Within PET-OMat-S (machine-learned potential), hexagonal zinc(II) selenide (P6_3/mmc, #194) is found to have a unit-cell volume of 78.21 Å³ and a number of formula units Z of 2.
tetragonal NiCuO2 (I4_1/amd, #141) was studied in r2SCAN+U, where its cell volume equals 305.0 Å³ and its number of atoms in the cell equals 32.
Within GGA-PBEsol, rhombohedral In3YO6 (R3, #146) is found to have a conventional cell volume (hexagonal axes, 30 atoms) of 392.5 Å³.
LaRh2P (Cmmm) was studied in MS0, where its conventional cell volume equals 289.9 Å³ and its number of formula units Z equals 4.
Within GGA-PBE, InBP2 (R3m) is found to have a cell volume (hexagonal axes) of 444.2 Å³ and a number of atoms in the cell of 24.
Within MACE-MPA-0 (machine-learned potential), cubic PtScP (F-43m, #216) is found to have a volume of the conventional unit cell (Z = 4) of 214.1 Å³.
Within HSE06+D3(BJ), monoclinic ordered Si0.75Ge0.25S (Cm, #8) is found to have a conventional cell volume of 348.0 Å³ and a number of atoms in the cell of 16.
monoclinic Zr2ScLiO6 (C2/m, #12) was studied in LDA, where its cell volume (40 atoms) equals 547.8 Å³ and its volume per atom equals 13.70 Å³.
tetragonal SnGa2ZnAs4 (I-42m, #121) was studied in r2SCAN+rVV10, where its unit cell volume equals 379.4 Å³, its number of atoms in the cell equals 16 and its volume per atom equals 23.71 Å³.
Au (Im-3m) was studied in rSCAN, where its unit cell volume equals 35.67 Å³ and its number of atoms in the cell equals 2.
Within r2SCAN+rVV10, orthorhombic FeNiS (Cmcm, #63) is found to have a cell volume V (12 atoms) of 180.7 Å³ and a volume per atom of 15.06 Å³.
rhombohedral AlScMgO4 (R3m, #160) was studied in rigid-ion Morse (force field), where its unit cell volume (hexagonal axes) equals 225.9 Å³ and its number of formula units Z equals 3.
Fr2AsCl5 (I4mm) was studied in r2SCAN+SOC, where its unit cell volume (Z = 2) equals 589.5 Å³.
Within GGA-PBE, tetragonal In3Hg3As4Se2 (P-4m2, #115) is found to have a cell volume V (Z = 1) of 358.4 Å³ and a volume per atom of 29.87 Å³.
Within GGA-PBEsol, tetragonal AlAgGeSe4 (I-4, #82) is found to have a volume of the unit cell (Z = 2) of 340.9 Å³.
Within GGA-PBE, cubic Mg4LiB3N6 (Im-3m, #229) is found to have a unit-cell volume (28 atoms) of 297.4 Å³ and a volume per atom of 10.62 Å³.